Calculated properties

r²SCAN run on tetragonal Au4CuGe3Sr2 (P-4m2) finished: E_hull = 18 meV per atom, crystal binding energy relative to isolated atoms = 3.77 eV atom⁻¹, density of states at the Fermi level = 0.34 per eV per atom, bare linear specific-heat coefficient γb = 7.9 mJ/(mol K²), density = 9.84 g/cm^3, ΔHf (incl. SOC) = -0.510 eV atom⁻¹
r²SCAN run on rhombohedral BLaPd6 (R-3m) finished: E_hull = 76 meV per atom, crystal binding energy relative to isolated atoms = 4.81 eV atom⁻¹, density of states at the Fermi level = 0.34 per eV per atom, bare linear specific-heat coefficient γb = 6.32 mJ/(mol K²), density = 9.48 g/cm^3
r²SCAN run on LaNi3In6 (Pmmn) finished: E_hull = 13 meV per atom, crystal binding energy relative to isolated atoms = 3.60 eV atom⁻¹, density of states at the Fermi level = 0.42 per eV per atom, bare linear specific-heat coefficient γb = 9.8 mJ/(mol K²), density = 8.28 g/cm^3
r²SCAN run on tetragonal Al2Pt7Sn (I4/mmm) finished: E_hull = 77 meV per atom, crystal binding energy relative to isolated atoms = 5.65 eV atom⁻¹, density of states at the Fermi level = 0.35 per eV per atom, bare linear specific-heat coefficient γb = 8.3 mJ/(mol K²), density = 15.78 g/cm^3, ΔHf (incl. SOC) = -0.588 eV atom⁻¹
r²SCAN run on orthorhombic HfRh5Ti2 (Pbam) finished: E_hull = 70 meV per atom, crystal binding energy relative to isolated atoms = 6.18 eV atom⁻¹, density of states at the Fermi level = 0.46 per eV per atom, bare linear specific-heat coefficient γb = 8.64 mJ/(mol K²), density = 10.89 g/cm^3, ΔHf (incl. SOC) = -0.817 eV atom⁻¹
PBEsol+DMFT run on tetragonal Ge2HfRu2 (I4/mmm) finished: γ = 4.055 mJ/(mol K²)
r²SCAN run on cubic niobium(II) oxide (Pm-3m) finished: superconducting energy gap = 0.36 meV, relative spread of SC gap values = 100 %, λL = 45 nm, coherence length = 240 nm, renormalized Sommerfeld coefficient γ0(1 + λep) = 2.5 mJ/(K² mol of formula units), total density of states at EF (spin up + spin down) = 0.34 per eV per atom; vs experiment: Sommerfeld coefficient = 2.48 mJ/(mol K²) (ordered defect NaCl)
PBEsol+DMFT run on tetragonal CrCuGa2Ir2Ti2 (P-4m2), +1.5% uniaxial deformation along [100], cell otherwise fixed finished: γ = 44.728 mJ/(mol K²)
r²SCAN run on orthorhombic GaGeLaSr (Amm2) finished: E_hull = 73 meV per atom, crystal binding energy relative to isolated atoms = 3.85 eV atom⁻¹, density of states at the Fermi level = 0.32 per eV per atom, bare linear specific-heat coefficient γb = 3.00 mJ/(mol K²), density = 5.38 g/cm^3
PBEsol+DMFT run on monoclinic CTaTi (Cm), constrained to the TaVC lattice finished: γ = 4.734 mJ/(mol K²)
r²SCAN run on cubic BiHf (P2_13) finished: E_hull = 23 meV per atom, crystal binding energy relative to isolated atoms = 4.55 eV atom⁻¹, density of states at the Fermi level = 0.42 per eV per atom, bare linear specific-heat coefficient γb = 2.00 mJ/(mol K²), density = 13.48 g/cm^3, ΔHf (incl. SOC) = -0.194 eV atom⁻¹
r²SCAN run on monoclinic O2RbSb (C2/c) finished: softest optical mode frequency at q = 0 (negative if unstable) = 58.93 cm⁻¹, mean coefficient of linear thermal expansion at T = 300 K = 29.25 ×10⁻⁶ K⁻¹, Gruneisen gamma at 300 K = 1.117, heat capacity Cp at 300 K = 87.04 J/(mol K), entropy at 298.15 K = 123.28 J/(mol K)
r2SCAN+U run on tetragonal nickel gallium oxide (NiGa2O4) (P4_122) finished: lattice vibrational entropy at 50 K = 3.5 J/(mol K), lattice vibrational entropy at 100 K = 21.0 J/(mol K), lattice vibrational entropy at 200 K = 69.3 J/(mol K), lattice vibrational entropy at 298 K = 115.5 J/(mol K), lattice vibrational entropy at 600 K = 219.1 J/(mol K), lattice vibrational entropy at 1000 K = 303.8 J/(mol K); vs experiment: NiGa2O4 (Fd-3m): standard entropy = 130.2 J/(mol K) (298 K)
PBEsol+DMFT run on tetragonal Ga2TiZr2 (P4/mbm) finished: γ = 26.535 mJ/(mol K²)
r²SCAN run on tetragonal AlCu (I4_1/amd) finished: E_hull = 103 meV per atom, crystal binding energy relative to isolated atoms = 3.88 eV atom⁻¹, density of states at the Fermi level = 0.33 per eV per atom, bare linear specific-heat coefficient γb = 1.56 mJ/(mol K²), density = 5.70 g/cm^3; vs experiment: AlCu (body-centered orthorhombic): density = 5.13 g/cm³
PBEsol+DMFT run on orthorhombic Co3Cu (Pmmn) finished: γ = 101.28 mJ/(mol K²)